Computed values

We ran DFT-r2SCAN on Sr3Pt7Ga2 in R-3m and found that its 400–700 nm absorption cross section per volume of a sphere in water in the small-particle limit is 19 μm²/μm³ and its 700–1350 nm absorption cross section per volume of a sphere in water in the small-particle limit is 4.5 μm²/μm³. We ran DFT-r2SCAN on Au6HfPd5 in Immm and found that its 400–700 nm absorption cross section per volume of a sphere in water in the small-particle limit is 16 μm²/μm³ and its 700–1350 nm absorption cross section per volume of a sphere in water in the small-particle limit is 5.0 μm²/μm³. When Ag2Ca3Sb4Zn2 in P-3m1 is calculated with r2SCAN+rVV10, the 400–700 nm absorption cross section per volume of a sphere in water in the small-particle limit is 6.9 μm²/μm³ and the 700–1350 nm absorption cross section per volume of a sphere in water in the small-particle limit is 0.50 μm²/μm³. When IrTa in Pmma is calculated with DFT-r2SCAN, the 400–700 nm absorption cross section per volume of a sphere in water in the small-particle limit is 11 μm²/μm³ and the 700–1350 nm absorption cross section per volume of a sphere in water in the small-particle limit is 5.6 μm²/μm³.